At the r²SCAN level, monoclinic CrYO₄F [C2/m] shows a magnetic moment of 0.00 μB per formula unit.

According to r²SCAN, tetragonal Ni₃Co₂Fe₃ [P4̄m2] (remark: another spin order may be lower) has a magnetic moment of 13.76 μB/formula unit.

At the r²SCAN level, tetragonal WMnCuTe₄ [P4̄2c] shows a total spin moment per formula unit of 0.00 μB.

At the r2SCAN+U level, rhombohedral VNbCl₆ [R3̄] shows a magnetic moment of 0.00 μB/formula unit.

According to N12, InFe2Co9N3 [P-3m1] (remark: another spin order may be lower) has a total spin moment per formula unit of 17.05 μB.

According to r²SCAN, K5IO6 [C2/m] has a magnetic moment per formula unit of 0.00 μB.

According to r2SCAN+rVV10, AgCaO2 [Cmme] has a net magnetic moment of 0.00 μB/formula unit.

At the r²SCAN level, tetragonal FeNi₄S₄ [I4̄2m] shows a total magnetization per formula unit of 0.06 Bohr magnetons.

At the r²SCAN level, cubic FeV₃ [Pm3̄n] shows a total magnetization per formula unit of 0.00 Bohr magnetons.

According to r²SCAN, orthorhombic Nb₃Zr₂Si₄ [Pnma] has a total magnetic moment of 0.00 μB/formula unit.

At the r²SCAN level, orthorhombic WVCN [Pmm2] shows a total magnetic moment of 0.00 μB per formula unit.

According to HSE, trigonal NiTlNaF₆ [P3̄1c] (remark: the magnetic order is undecided) has a magnetic moment of 2.00 μB/formula unit.

At the r²SCAN level, hexagonal PdLi₂Si [P6₃/mmc] shows a net magnetic moment of 0.00 μB/formula unit.

According to GGA-PBE, PbCl4 [Pmmn] has a total spin moment of 0.00 μB per formula unit.

At the r²SCAN level, orthorhombic PdRhCoNb [Pmmm] shows a total magnetization per formula unit of 0.00 Bohr magnetons.

According to r²SCAN, HfVGe [I4/mmm] has a magnetic moment of 0.00 μB/formula unit.

According to r2SCAN+rVV10, tetragonal Mg₂GeSe₄ [I4̄] has a total magnetization of 0.00 μB per formula unit.

At the r²SCAN level, orthorhombic Pd₃Sb [Pmmn] shows a net moment per formula unit of 0.00 μB.

At the r²SCAN level, rhombohedral IrNiF₆ [R3̄] shows a total spin moment per formula unit of 3.00 μB.

According to r²SCAN, orthorhombic Mn₄V₃Ge [Pmmm] has a magnetic moment of 5.03 μB per formula unit.

According to r²SCAN, tetragonal ZrLiGe [P4/nmm] has a total magnetization per formula unit of 0.00 Bohr magnetons.

According to GGA-PBE, tetragonal Cd₂Ca₃ [P4/mbm] has a total magnetic moment of 0.00 μB per formula unit.

According to r2SCAN+rVV10, rhombohedral Au₃Rb₃Sb₂ [R3̄m] has a magnetic moment per formula unit of 0.00 μB.

At the r²SCAN level, monoclinic VTi₄C₅ [C2/m] shows a total magnetic moment of 0.00 μB/formula unit.